rhombohedral AgCl<sub>6</sub>LiPb<sub>2</sub> (space group R3, No. 146) by DFT-r2SCAN (remark: doubtful) → hole conductivity effective mass (directional harmonic mean) 6.283 m₀